ZnPd2SiO5 [P2221, orthorhombic]
functional: DFT (r2SCAN)
volume: 12.3 Å³/atom

Y2Pt3Cu [P63/mmc, hexagonal]
functional: DFT (r2SCAN)
volume: 18.1 Å³/atom